| Compound | Symmetry | Method | Remark | Total spin moment per formula unit [μB] |
|---|---|---|---|---|
| K7Ba5Cu7O12 | P-1 | r²SCAN+U | - | 0.00 |
| La2V2Ge3 | Cmcm | DFT (r2SCAN) | - | 0.00 |
| Co2Pd3 | R-3m | DFT (r2SCAN) | - | 4.96 |
| MnCo5 | P-62m | DFT (PBEsol) | doubtful | 3.25 |
| Co2Ni2SiGe | P-6m2 | DFT (LDA) | - | 0.00 |
| YNi4PSe4 | C2/m | r²SCAN+rVV10 | the magnetic order is undecided | 0.41 |
| β-CoGa | - | DFT (r2SCAN) | - | 0.00 |
| yttrium monosilicide | Pnma | DFT (r2SCAN) | - | 0.00 |
| CaNi2(VO)2(PO4)4 | Pmc21 | r²SCAN+U | the magnetic order is undecided | 4.00 |
| W2MoO7 | P1 | DFT (r2SCAN) | - | 0.00 |
| Mn3B2 | P4/mbm | DFT (PBE) | - | 4.11 |
| Sr3WP4 | R3m | DFT (r2SCAN) | - | 0.00 |
| LiFeSiO4 | Pc | DFT (PBE) | - | 0.00 |
| TaRuCoCu | Pmmm | DFT (PBEsol) | other calculations of this phase find no net moment | 0.59 |
| Cu7Fe | Fm-3m | LDA (VWN) | not the ground state | 2.42 |
| Rb2MnCl6 | Fm-3m | DFT (r2SCAN) | - | 0.00 |
| CoScO3 perovskite | - | DFT (r2SCAN) | - | 0.00 |
| NiCrF6 | Fm-3m | r²SCAN+U | - | 4.0 |
| Bi2ZnO4 | I222 | DFT (r2SCAN) | - | 0.00 |
| Ac2Si2S7 | P41212 | hybrid DFT (HSE06) | - | 0.00 |
| Ag2HgGeTe2S2 | Fmm2 | r²SCAN+rVV10 | - | 0.00 |
| CoNiTe2O2 | P4mm | DFT (PBEsol) | another spin order may be lower | 0.63 |
| V2Bi | I4/mmm | DFT (r2SCAN) | the magnetic order is undecided | 0.00 |
| Cu2SnSeS2 | Imm2 | DFT (PBEsol) | - | 0.00 |